Computed values

| compound | space group | theory | remark | result |
|---|---|---|---|---|
| Ba<sub>3</sub>Fe<sub>2</sub>ZnO<sub>9</sub> | P-3m1, no. 164 | r2SCAN | - | unit cell volume 185.5 Å³; number of formula units Z 1; volume per atom 12.37 Å³ |
| ZrNiAl | P-62m | PBE | - | volume of the unit cell 144.7 Å³; number of atoms in the cell 9; volume per atom 16.08 Å³ |
| LaCuSi | P-6m2, no. 187 | LDA | - | unit cell volume (Z = 1) 60.58 Å³ |
| LaIn<sub>3</sub> | Pm-3m, no. 221 | PET-OMat-S (machine-learned potential) | - | volume of the unit cell 110.3 Å³; number of atoms in the cell 4; volume per atom 27.58 Å³ |
| AgPtCu<sub>2</sub> | P2/c, no. 13 | r2SCAN | - | unit-cell volume (8 atoms) 113.1 Å³ |
| Sn2RuTaO6 | Pmm2 | AM05 | - | unit-cell volume 128.0 Å³; number of formula units Z 1; volume per atom 12.80 Å³ |
| PdAg<sub>4</sub>Au<sub>7</sub> | P2/m, no. 10 | r2SCAN | - | conventional cell volume (24 atoms) 412.3 Å³ |
| RbLa<sub>2</sub>CoO<sub>5</sub> | P4/mbm, no. 127 | r²SCAN+U | - | unit cell volume 275.0 Å³; number of formula units Z 2; volume per atom 15.28 Å³ |
| CsCl-type CoAl | - | PET-MAD-S 1.6 (machine-learned potential) | - | unit cell volume 22.43 Å³; number of formula units Z 1; volume per atom 11.22 Å³ |
| Ba<sub>3</sub>HfSn<sub>2</sub>O<sub>9</sub> | P4/mmm, no. 123 | PBEsol | - | conventional cell volume (15 atoms) 212.5 Å³ |
| Ag<sub>2</sub>SbOF<sub>5</sub> | Imm2, no. 44 | HSE06 | doubtful: two programs disagree under PBEsol | unit-cell volume (18 atoms) 356.2 Å³; volume per atom 19.79 Å³ |
| SnPb<sub>3</sub>S<sub>2</sub>Se<sub>2</sub> | Cm, no. 8 | r2SCAN | - | unit cell volume (16 atoms) 442.9 Å³ |